Calculated properties

Q: What does r2SCAN give for the 193Ir Mössbauer effect in LaIr2GaSi (P4/nmm, #129)?
A: The mean isomer shift against Ir metal is 0.63 mm/s.

Task: estimate the r2SCAN result for the 193Ir Mössbauer spectrum of La2NiIr3Sb4 (P-4m2).
Answer: mean isomer shift against Ir metal -0.25 mm/s